{"formula": "Co2FeCa2Ge5", "sg": "Ibam", "xc": "r2SCAN", "magnetic moment [μB per formula unit]": 2.44}
{"formula": "PuSi2 (plutonium disilicide)", "sg": "P6/mmm", "xc": "HSE06", "remark": "not the ground state", "magnetic moment [μB per formula unit]": 5.84}
{"formula": "IrCs2ClBr5", "sg": "I4mm", "xc": "OFR2", "remark": "another spin order may be lower", "magnetic moment [μB per formula unit]": 0.99}
{"formula": "YAgTe2", "sg": "Pnma", "xc": "r2SCAN", "M_tot [μB per formula unit]": 0.00}
{"formula": "HgCd4ZnTe2Se4", "sg": "Cm", "xc": "r2SCAN+rVV10", "M_tot [μB per formula unit]": 0.00}
{"formula": "CoMnGe", "sg": "P6_3/mmc", "xc": "HISS", "total spin moment per formula unit [μB]": 4.50}
{"formula": "IrAg4O4", "sg": "I4/m", "xc": "r2SCAN", "magnetic moment [μB/formula unit]": 0.00}
{"formula": "Co4RbKSe4", "sg": "Cmmm", "xc": "HSE06", "remark": "another spin order may be lower", "total spin moment [μB per formula unit]": 10.0}